[MACE-MPA-0 (machine-learned potential)] rhombohedral Pb1 Se2 Sr1 (space group R-3m, No. 166): cell volume (hexagonal axes) = 371.5 Å³, number of atoms in the cell = 12
[r²SCAN] tetragonal As4 Be1 Ge2 Zn1 (space group I-42m, No. 121): cell volume = 336.9 Å³, number of atoms in the cell = 16
[r²SCAN+rVV10] YMg3Pd4GeSb3 (space group P-43m): cell volume (12 atoms) = 250.1 Å³
[HSEsol] orthorhombic germanium selenide: cell volume (8 atoms) = 179.8 Å³
[GGA-PBEsol] trigonal C1 Hf1 N2 Ti2 (space group P3m1, No. 156): cell volume (Z = 1) = 61.57 Å³
[r²SCAN+rVV10] tetragonal Ba2 F2 Hg1 Te2 (space group P-4m2, No. 115): cell volume = 194.5 Å³, number of atoms in the cell = 7
[r²SCAN+rVV10] β-NiO(OH) (space group C2/m): cell volume = 131.0 Å³, number of atoms in the cell = 16, volume per atom = 8.190 Å³
[MS2] AuBe5-type ZrNi5: cell volume = 291.8 Å³, number of formula units Z = 4
[GGA-PBEsol] rhombohedral Mg4 S1 Te3 (space group R3m, No. 160): cell volume (hexagonal axes) = 729.7 Å³, number of formula units Z = 3
[r²SCAN] orthorhombic C3 Os1 Th3 (space group Cmcm, No. 63): cell volume = 510.4 Å³, number of atoms in the cell = 28
[HISS] cubic Ba4 Pd1 (space group Pm-3m, No. 221): cell volume (5 atoms) = 275.3 Å³
[r²SCAN] Ge2SSe (space group R-3m): cell volume (hexagonal axes) = 248.6 Å³, number of formula units Z = 3
[GGA-PBEsol] monoclinic Al6 As1 Sb5 (space group C2, No. 5): cell volume (Z = 2) = 672.5 Å³
[MACE-MPA-0 (machine-learned potential)] SiGeO4 (space group Cmmm): cell volume (12 atoms) = 106.4 Å³
[r²SCAN+D3(BJ)] triclinic C22H8S6 (space group P-1, No. 2): cell volume (72 atoms) = 857.9 Å³
[PET-MAD-S 1.6 (machine-learned potential)] tetragonal Br1 Cl1 In2 (space group P4/mmm, No. 123): cell volume = 118.1 Å³, number of formula units Z = 1
[r²SCAN] tetragonal Si3 Ta4 W1 (space group I4/mcm, No. 140): cell volume = 494.1 Å³, number of formula units Z = 4, volume per atom = 15.44 Å³
[PET-OMat-S (machine-learned potential)] β-cobalt: cell volume (4 atoms) = 43.47 Å³, volume per atom = 10.87 Å³
[PET-MAD-S 1.6 (machine-learned potential)] Zr2CSn MAX phase: cell volume = 145.3 Å³, number of atoms in the cell = 8, volume per atom = 18.16 Å³
[r²SCAN] tetragonal Ni5 Pt3 (space group P4/mmm, No. 123): cell volume = 100.3 Å³, number of formula units Z = 1
[r²SCAN] tetragonal Ba1 Ca1 O6 Sn2 (space group I-42m, No. 121): cell volume = 266.8 Å³, number of atoms in the cell = 20
[r²SCAN] orthorhombic O5 Si2 Sr1 (space group Cmce, No. 64): cell volume = 656.0 Å³, number of formula units Z = 8
[r²SCAN] orthorhombic B1 H6 Sc1 (space group Pban, No. 50): cell volume = 115.0 Å³, number of formula units Z = 2
[r²SCAN] CaPd2Sb2 (space group P4/nmm): cell volume = 226.3 Å³, number of formula units Z = 2, volume per atom = 22.63 Å³
[r²SCAN+rVV10] rhombohedral Ga1 Sc1 Se1 Te2 (space group R-3m, No. 166): cell volume (hexagonal axes, 30 atoms) = 805.5 Å³, volume per atom = 26.85 Å³
[GGA-PBEsol] orthorhombic barium monosilicide (BaSi) (space group Cmcm, No. 63): cell volume = 242.8 Å³, number of atoms in the cell = 8
[rVV10] CaHgO2 (space group P63/mmc): cell volume = 142.2 Å³, number of atoms in the cell = 8, volume per atom = 17.77 Å³
[GGA-PBE] tetragonal Ge1 Pd4 (space group I4/m, No. 87): cell volume = 152.8 Å³, number of atoms in the cell = 10
[r²SCAN] orthorhombic Hf3 Ti5 Zn2 (space group Amm2, No. 38) (remark: doubtful: it relaxed to a cell whose proportions differ from the given one's by over 8%): cell volume = 363.2 Å³, number of formula units Z = 2
[r²SCAN+rVV10] tetragonal Be1 Hg1 Te4 Zn2 (space group P-42m, No. 111): cell volume (8 atoms) = 224.6 Å³
[PBE+U] rhombohedral Fe11 K1 O17 (space group R3m, No. 160): cell volume (hexagonal axes, 87 atoms) = 1134 Å³, volume per atom = 13.03 Å³
[r²SCAN] tetragonal H1 Hg2 Mg1 Mn2 Rh4 (space group I4/mmm, No. 139): cell volume = 290.8 Å³, number of atoms in the cell = 20, volume per atom = 14.54 Å³